Calculated properties

Nb3Si2 in P4/mbm | r2SCAN meta-GGA | root mean square atomic displacement (Nb, ∥ c, 298 K) 0.058 Å | Nb RMS displacement ⊥ c at 298 K 0.060 Å | root mean square atomic displacement (Si, ∥ c, 298 K) 0.062 Å | Si RMS displacement ⊥ c at 298 K 0.059 Å
AgF7Y2 in R-3m | r2SCAN meta-GGA | root mean square atomic displacement (Ag, ∥ c, 298 K) 0.116 Å | Ag RMS displacement ⊥ c at 298 K 0.128 Å | root mean square atomic displacement (Y, ∥ c, 298 K) 0.090 Å | Y RMS displacement ⊥ c at 298 K 0.076 Å | root mean square atomic displacement (F, ∥ c, 298 K) 0.130 Å | F RMS displacement ⊥ c at 298 K 0.124 Å
Li3NbO4 (trilithium niobate) in Pmn21 | r2SCAN meta-GGA | root-mean-square displacement of oxygen atoms along a at 298 K 0.091 Å | rms displacement of O along the b axis at 298 K 0.094 Å | root mean square atomic displacement (O, ∥ c, 298 K) 0.101 Å
BaCaCrF7 in P2/c | r²SCAN+U | root-mean-square displacement of barium atoms along a at 298 K 0.101 Å | rms displacement of Ba along the b axis at 298 K 0.104 Å | root mean square atomic displacement (Ba, ∥ c, 298 K) 0.090 Å | root-mean-square displacement of calcium atoms along a at 298 K 0.085 Å | rms displacement of Ca along the b axis at 298 K 0.087 Å | root mean square atomic displacement (Ca, ∥ c, 298 K) 0.089 Å
Ca5P6Sn2 in Pbam | r2SCAN meta-GGA | root-mean-square displacement of phosphorus atoms along a at 298 K 0.097 Å | rms displacement of P along the b axis at 298 K 0.098 Å | root mean square atomic displacement (P, ∥ c, 298 K) 0.093 Å
Sr4OI6 in P63mc | r²SCAN+rVV10 | root mean square atomic displacement (Sr, ∥ c, 298 K) 0.123 Å | Sr RMS displacement ⊥ c at 298 K 0.130 Å | root mean square atomic displacement (O, ∥ c, 298 K) 0.114 Å | O RMS displacement ⊥ c at 298 K 0.110 Å | root mean square atomic displacement (I, ∥ c, 298 K) 0.137 Å | I RMS displacement ⊥ c at 298 K 0.132 Å
ErLiS2 in R-3m | r2SCAN meta-GGA | root mean square atomic displacement (Li, ∥ c, 298 K) 0.166 Å | Li RMS displacement ⊥ c at 298 K 0.196 Å | root mean square atomic displacement (Er, ∥ c, 298 K) 0.100 Å | Er RMS displacement ⊥ c at 298 K 0.078 Å | root mean square atomic displacement (S, ∥ c, 298 K) 0.090 Å | S RMS displacement ⊥ c at 298 K 0.087 Å
BaVAs2O8 in P21/c | r²SCAN+U | root-mean-square displacement of arsenic atoms along a at 298 K 0.087 Å | rms displacement of As along the b axis at 298 K 0.085 Å | root mean square atomic displacement (As, ∥ c, 298 K) 0.082 Å | root-mean-square displacement of oxygen atoms along a at 298 K 0.116 Å | rms displacement of O along the b axis at 298 K 0.117 Å | root mean square atomic displacement (O, ∥ c, 298 K) 0.119 Å
ordered Sr0.5Ca0.5O in P4/mmm | r2SCAN meta-GGA | root mean square atomic displacement (Sr, ∥ c, 298 K) 0.070 Å | Sr RMS displacement ⊥ c at 298 K 0.069 Å | root mean square atomic displacement (Ca, ∥ c, 298 K) 0.082 Å | Ca RMS displacement ⊥ c at 298 K 0.085 Å | root mean square atomic displacement (O, ∥ c, 298 K) 0.094 Å | O RMS displacement ⊥ c at 298 K 0.090 Å